Calculated properties

YZr5N4 (C2/m), interstitial C | DFT-r2SCAN | binding energy of one added C atom 2.64 eV | volume that one added C atom takes up 1.1 Å³ | change of the cell's net moment with one C atom added 0.00 μB